r²SCAN predicts that Mg3PbLi2O6 (C2/m, No. 12) has a ΔH_f of -2.27 eV/atom.
r²SCAN shifted to the HSE06 gap gives SrCrPa2O8 (Cmmm) a long-wavelength refractive index of 2.18, a clamped-ion dielectric permittivity ε(∞) of 4.73, an optical constant n at 589 nm of 2.29, a static electronic birefringence of 0.312, a birefringence Δn at 589 nm of 0.435 and a direct optical absorption onset E_onset at 1 μm⁻¹ of 2.80 eV.
r²SCAN gives Ni2In-type CaF2 an in-plane (ab) hole effective mass of 9.2 m0 and a hole effective mass along [001] of 1.1 m0.
optB88-vdW predicts that NiB (P63/mmc, No. 194) has a density of electronic states g(E) within roughly 0.2 eV on either side of the Fermi level of 0.565 states/eV per atom and a mean Fermi velocity ⟨v_F⟩ of 3.808 10⁵ m/s.
r²SCAN+U gives Ru2CoSr6O12 (C2/m, No. 12) (absolute temperature 300 K) an upper cut-off frequency enclosing 50% of the integrated spectral thermal conductivity κ(ω) of 55 cm^-1 and an upper cut-off frequency enclosing 90% of the integrated spectral thermal conductivity κ(ω) of 228 cm^-1.
r²SCAN with HSE06 band edges predicts that O at the P position in RuSi4P4 (P1, No. 1) (crystallographic site 1a located at 0.77, 0.64, 0.56) (remark: further charges may be stable) has a (−1/+1) level relative to the valence band maximum of 1.51 eV and a (−1/+1) level's depth below the conduction band minimum of 0.73 eV.
r²SCAN+rVV10 predicts that Ac2NI2Cl (Ibam) has a mean atoms-in-molecules (AIM) charge on Ac of 2.07 e, a mean atoms-in-molecules (AIM) charge on N of -1.84 e, a mean atoms-in-molecules (AIM) charge on I of -0.74 e and a mean atoms-in-molecules (AIM) charge on Cl of -0.81 e.
GGA-PBEsol gives ZrNiAl (P63/mmc) a bulk resistivity at room temperature of 30.9 μΩ·cm.
r²SCAN gives Sr11O10S (R-3m, No. 166) a mass per unit volume of 4.86 g/cm^3, a signed distance to the hull of all other phases (positive above) of 38 meV/atom and an E_coh of 5.21 eV/atom.
r²SCAN+U+rVV10 predicts that MnTlICl2 (P21/m, No. 11) has an energy above the convex hull of 79 meV/atom, a mass per unit volume of 4.80 g/cm^3 and a SOC-corrected formation energy of -1.152 eV/atom.
r²SCAN gives Fe2P3S (Pm, No. 6) a magnetic moment per atom of 0.06 μ_B/atom.
HSE gives Pd9Au2Zn (P4/mmm) a theoretical VBM–CBM gap of 0.00 eV.
r²SCAN predicts that Ru7Ta9 (Pm-3m, No. 221) has a V/N of 15.9 Å^3/atom.
r²SCAN+U gives PaFeRbO5 (C2/c, No. 15) a Néel point of 34 K, a mean-field critical temperature of 59 K, a Weiss temperature of 25 K, an energy width of the spin-wave spectrum of 13 meV, a maximum magnon velocity of 2.2 km s⁻¹ and a smallest spin wave velocity of 1.0 km s⁻¹.
r²SCAN+rVV10 gives SiAs2Se5 (P-1, No. 2) a mass per unit volume of 4.39 g/cm^3, a signed distance to the hull of all other phases (positive above) of 12 meV/atom and an E_coh of 3.32 eV/atom.
r²SCAN+rVV10 predicts that SiPF7 (R3m, No. 160) has a V/N of 16.1 Å^3/atom.
r²SCAN predicts that In2Mg2BaN4 (P3m1, No. 156) has a mass per unit volume of 5.60 g/cm^3, a signed distance to the hull of all other phases (positive above) of 120 meV/atom and an E_coh of 3.75 eV/atom.
GGA-PBEsol predicts that cubic diamond (C) (ε_[111] = +1.2%, uniaxial) (remark: without LO-TO splitting) has a highest-frequency Γ mode without LO–TO splitting of 1303 cm^-1. Measurements on unstrained C (diamond, Fd-3m) find a highest zone-centre phonon of 1332 cm⁻¹ (single crystal, Raman).
MACE-MPA-0+D3(BJ) (machine-learned potential) gives BaSr2La3N3O3 (Cm) a bulk modulus of 96 GPa.
r²SCAN+rVV10 shifted to the HSE06 gap gives C18H32Cl2N2O4 (P-1, No. 2) a long-wavelength refractive index of 1.70, a clamped-ion dielectric permittivity ε(∞) of 2.91, an optical constant n at 589 nm of 1.76, a static electronic birefringence of 0.311, a birefringence Δn at 589 nm of 0.427 and a direct optical absorption onset E_onset at 1 μm⁻¹ of 3.38 eV.
r²SCAN+rVV10 gives a PdLa2Sb2(10-10) slab (P63mc, No. 186) (terminated by La (out of La2Sb), with a half-occupied layer of Pd2Sb2, LaSb (out of La2Sb) and La2Sb beneath) an average surface stress (f_xx + f_yy)/2 (positive in tension) of -0.1 N/m.
r²SCAN+rVV10 gives N2H8InF5 (C2/c, No. 15) an occupation n_2p per N atom of 4.2, a centroid of the occupied N 2p PDOS (E_VBM = 0) of -5.08 eV, an occupation n_1s per H atom of 0.4, a centroid of the occupied H 1s PDOS (E_VBM = 0) of -5.20 eV, an occupation n_5s per In atom of 0.4 and a centroid of the occupied In 5s PDOS (E_VBM = 0) of -3.71 eV.
HSE06 + SOC predicts that Al2CuAgSe4 (I-42m, No. 121) has a number density of carriers of each sign without doping at 900 K of 8.8e+14 cm⁻³.
r²SCAN gives Ti4Ge3Si (P21/m, No. 11) a magnetic moment per atom of 0.00 μ_B/atom.